[r²SCAN with HSE06 band edges] BaAg2PdF6 in C2/m, K on Ba's site, in the growth that favours it most: formation energy (charge 0, Fermi level at VBM) = 0.26 eV, formation energy (charge -1, Fermi level at VBM) = 1.46 eV
[HSE06 hybrid DFT] Pu2Ni2In in P4/mbm, (100) slab, 3.5 Å thick layer (remark: not the ground state; doubtful: it includes the strain energy of another functional's geometry): γ_surf = 1.04 J m⁻²
[r2SCAN meta-GGA] zinc-blende GaAs in F-43m, As on Ga's site next to As on Ga's site: metastable charge-state transition level (2+/1+) referenced to the VBM = 0.48 eV
[r²SCAN+U] karrooite (MgTi2O5), treated as non-magnetic: computed band-gap energy = 3.44 eV; vs experiment: MgTi2O5 (pseudobrookite, Cmcm): band gap 3.4 eV
[HSE06 hybrid DFT] Ca4MgNi3Si8O24 in C2: largest sphere-integrated Ni moment magnitude = 1.74 Bohr magnetons
[r²SCAN+rVV10] Bi2Se3 in P6_3mc: sliding energy barrier = 1.82 meV Å⁻², sliding energy barrier (higher value if there are two interlayer gaps) = 1.82 meV Å⁻²
[DFT-LDA] YAgS2 in P-3m1: mean atomic volume = 19.7 Å³/atom
[r2SCAN meta-GGA] CsZn3F9 in P6/mmm: R(450 nm) = 16 %, R(550 nm) = 35 %, R(633 nm) = 31 %, R(650 nm) = 29 %